First-principles data

| formula | space group | theory | result |
|---|---|---|---|
| scandium niobate | C2/c | GGA-PBEsol | lowest ω$_{opt}$(Γ) (< 0 if imaginary) 110.3 cm⁻¹; average high-frequency dielectric constant 5.691; long-wavelength index of refraction (isotropic average) 2.386 |
| lithium orthotitanate | Cmcm | HSE06 | calculated direct band gap 6.62 eV; crystal density 2.61 g cm⁻³; energy relative to competing phases -13 meV per atom |
| SrInGa$_{2}$ | Pnma | r²SCAN | ρ × λ (worst axis) 57.3 ×10⁻¹⁶ Ω m² |
| NaLiNpS$_{3}$ | P2$_{1}$/m | r²SCAN | V$_{zz}$ at the Na nucleus 0.25 ×10²¹ V/m²; sodium electric field gradient (EFG) asymmetry parameter 0.85; Na NQCC (absolute value) 0.623 MHz; position of the highest-frequency peak in the sodium NQR spectrum 0.347 MHz; V$_{zz}$ at the Li nucleus 0.067 ×10²¹ V/m²; lithium electric field gradient (EFG) asymmetry parameter 0.10 |